Computed values

HSE06 with r²SCAN's spin-orbit shift run on MoS2/phosphorene vdW heterojunction finished: calculated lower sheet's gap = 1.55 eV, calculated upper sheet's gap = 2.07 eV
WC run on PbGe3Si (Imm2) finished: density of states within about 0.2 eV of the Fermi level = 0.108 states/eV per atom
r2SCAN run on ScPd5Au6 (Immm) finished: plasma frequency = 4.95 eV, rms Fermi velocity = 6.22 ×10⁵ m/s, resistivity times mean free path = 13.2 ×10⁻¹⁶ Ω m², lowest plasma frequency = 4.84 eV, highest plasma frequency = 5.05 eV, resistivity times mean free path along best axis = 13.0 ×10⁻¹⁶ Ω m²
r2SCAN run on Sr2YSbO6 (R-3) (remark: without LO-TO splitting) finished: highest zone-center phonon = 757 cm⁻¹
r2SCAN run on SrAgIn (Imm2), -1.5% equibiaxial strain in (001) finished: lowest optical phonon at the zone centre (negative if imaginary) = 56.12 cm⁻¹
r²SCAN + SOC run on Rb3AuS2 (R-3c) finished: valence spin splitting = 0.00 meV, valence spin splitting coefficient α = 0.00 eV Å, conduction spin splitting = 0.00 meV, conduction spin splitting coefficient α = 0.00 eV Å
r2SCAN run on ThRe4Si2 (Pnnm) finished: mean interband ε2 from 800 to 2500 nm = 23
r2SCAN run on VIrAl2 (P4/mmm) finished: colour CIELAB (L*) = 80, colour CIELAB (a*) = 5, colour CIELAB (b*) = 7, colour CIELAB (C*) = 8